DFT results

At the SOGGA11 level, La2Se3 in Fddd shows a unit cell volume (80 atoms) of 2907 Å³ and a volume per atom of 36.34 Å³. According to DFT (r2SCAN), Fe₄Na₃O₈ in #12 has a volume of the unit cell of 332.1 Å³ and a number of formula units Z of 2. At the r2SCAN+rVV10 level, C₈H₆Cd₂I₄N₄ in #14 shows a cell volume V of 779.5 Å³, a number of formula units Z of 2 and a volume per atom of 16.24 Å³. At the PET-OMat-S (machine-learned potential) level, Pb2Si in I-4m2 shows a unit cell volume of 419.4 Å³ and a number of atoms in the cell of 12. At the DFT (r2SCAN) level, CuFeLaC in #129 shows a volume of the unit cell of 121.6 Å³, a number of formula units Z of 2 and a volume per atom of 15.20 Å³. According to r2SCAN+rVV10, Zr2PI2 in P-3m1 has a unit cell volume (5 atoms) of 133.1 Å³ and a volume per atom of 26.62 Å³. At the r2SCAN+U level, FeTi4Sn3O16 in Cmmm shows a cell volume (48 atoms) of 530.4 Å³ and a volume per atom of 11.05 Å³. At the DFT (r2SCAN) level, Rh₃TaH in #221 shows a cell volume V of 59.90 Å³ and a number of atoms in the cell of 5. At the r2SCAN+rVV10 level, CdMg₂Ag₂Te₄ in #12 shows a unit cell volume of 978.1 Å³ and a number of atoms in the cell of 36. At the MACE-MPA-0 (machine-learned potential) level, CrP in #194 shows a unit-cell volume (4 atoms) of 49.72 Å³ and a volume per atom of 12.43 Å³. According to DFT (PBEsol), Ni₂Pd₅Ag₃ in #6 has a volume of the unit cell of 144.0 Å³ and a number of atoms in the cell of 10. According to DFT (PBEsol), AuTa₂Zr₂ in #139 has a unit cell volume (Z = 2) of 190.9 Å³. According to DFT (r2SCAN), A15 V3As in Pm-3n has a volume of the unit cell of 104.1 Å³ and a number of atoms in the cell of 8. According to r2SCAN+rVV10, Mo2Te3S in P-6m2 has a unit-cell volume of 282.2 Å³, a number of atoms in the cell of 12 and a volume per atom of 23.52 Å³. At the DFT (r2SCAN) level, GdHfTaO6 in P21/c shows a cell volume V (36 atoms) of 455.4 Å³ and a volume per atom of 12.65 Å³. At the r2SCAN+rVV10 level, HgTl₄Te₃ in #72 shows a cell volume of 1036 Å³ and a number of formula units Z of 4.